DFT (PBEsol) run on Cd2TeSe (P-4m2) finished: mean Grüneisen parameter at 300 K = 0.482, heat capacity at constant pressure at 300 K = 97.08 J/(mol K), entropy at 298.15 K = 181.72 J/(mol K)